Calculated properties

r²SCAN+U run on ScNiAg2F7 [Imm2, No. 44] finished: average on-site plus induced spin moment μs per Ni = 2 Bohr magnetons